{"compound": "TiZrN", "space_group": "#31", "method": "GGA-PBE", "unit cell volume (6 atoms) [Å³]": 85.68}
{"compound": "MnCoSr2Si2O10", "space_group": "#14", "method": "r²SCAN", "unit cell volume [Å³]": 369.6, "number of atoms in the cell": 32}
{"compound": "NbWAl6", "space_group": "Cmmm", "method": "PW91", "unit cell volume [Å³]": 249.5, "number of formula units Z": 2}
{"compound": "Sn2In", "space_group": "#12", "method": "PET-OMat-S (machine-learned potential)", "unit cell volume [Å³]": 168.3, "number of formula units Z": 2}
{"compound": "cubic Laves phase Ni2Sc", "method": "revPBE+D3", "unit cell volume (Z = 8) [Å³]": 313.0, "volume per atom [Å³]": 13.04}
{"compound": "AlInMgS4", "space_group": "#82", "method": "GGA-PBE", "unit cell volume [Å³]": 338.8, "number of atoms in the cell": 14}
{"compound": "In2Cu9Hf", "space_group": "#166", "method": "r²SCAN", "unit cell volume (hexagonal axes, Z = 3) [Å³]": 501.1}
{"compound": "NaNO2", "space_group": "C2", "method": "HSE", "remark": "doubtful: it relaxed to a cell whose proportions differ from the given one's by over 8%", "unit cell volume (8 atoms) [Å³]": 109.3}
{"compound": "L21 AlZrCu2", "method": "r²SCAN", "unit cell volume (16 atoms) [Å³]": 238.7}
{"compound": "CuPtSi", "space_group": "#62", "method": "r²SCAN", "unit cell volume (12 atoms) [Å³]": 172.3}
{"compound": "TaBaKS4", "space_group": "#11", "method": "r2SCAN+rVV10", "unit cell volume (14 atoms) [Å³]": 412.9}
{"compound": "1:2 ordered perovskite barium magnesium tantalate", "method": "GGA-PBEsol", "unit cell volume [Å³]": 202.4, "number of formula units Z": 1}
{"compound": "AlZr4N3", "space_group": "#221", "method": "MACE-MPA-0 (machine-learned potential)", "unit cell volume [Å³]": 114.9, "number of atoms in the cell": 8}
{"compound": "InMg3Pt2", "space_group": "#224", "method": "GGA-PBEsol", "unit cell volume [Å³]": 245.4, "number of formula units Z": 2}
{"compound": "TiWTa", "space_group": "#38", "method": "r²SCAN", "unit cell volume [Å³]": 201.4, "number of atoms in the cell": 12}
{"compound": "TlInCl3", "space_group": "R3", "method": "GGA-PBEsol", "unit cell volume (hexagonal axes, 30 atoms) [Å³]": 933.9, "volume per atom [Å³]": 31.13}